Calculated properties

When sulfur diffusion via vacancies in alpha-SSn [Pnma, no. 62] (ion charge: -2, path: the easiest) is calculated with r²SCAN+rVV10 on a learned potential's paths, the migration barrier is 0.66 eV.